Computed values

According to r2SCAN with HSE06 band edges, Sb on the Sn site in cubic magnesium tin oxide (Mg6SnO8) (Fm-3m) (at the chemical potential limit most favorable to the defect) (remark: further charges may be stable; The perfect crystal gains by a distortion that a defect or a carrier set off in another calculation, so it is probably unstable at 0 K, and these numbers are for the undistorted form) has a formation energy with Fermi level at valence band top (charge +1) of -3.59 eV and a formation energy with Fermi level at valence band top (charge -1) of 6.94 eV.

At the r²SCAN level, orthorhombic intermetallic LaNi2Ga3 (Cmcm) shows a mean Bader basin volume (La) of 22.6 Å³, a mean Bader basin volume (Ni) of 14.2 Å³ and a mean Bader basin volume (Ga) of 16.3 Å³.

According to r2SCAN+rVV10, amorphous S48Ge32Te20 (remark: a learned potential made the glass) has a density of 3.65 g/cm³.

According to HSE06, TlSbF4 (C2) (+2% biaxial strain in the (001) plane, other dimensions held) (remark: without LO-TO splitting) has a highest zone-center phonon of 537 cm-1.

According to r2SCAN+rVV10, IrWSe4 (Cm) has a calculated least direct gap slope with log volume of 0.62 eV, a log moment slope with log volume of 0.81 and a hydrostatic bulk modulus of 36.0 GPa.

At the r2SCAN+U+rVV10 shifted to the HSE06 gap level, RbCoBr3 (P63/mmc) shows an onset of direct absorption at 1 per μm of 3.79 eV, a calculated onset above band gap of 0.08 eV, an onset of direct absorption at 10 per μm of 4.30 eV, a direct absorption at 589 nm of 0.00 per μm and an efficiency of an ideal solar cell 0.5 μm thick by direct absorption of 0.3 %.

According to r²SCAN, triclinic barium hafnium oxide (BaHf15O31) (P1) has a distance to the next valence band of 0.02 eV.

According to r²SCAN, tetragonal intermetallic NiZnAl4 (I4/mcm) has a magnetic moment of 0.00 μB/atom.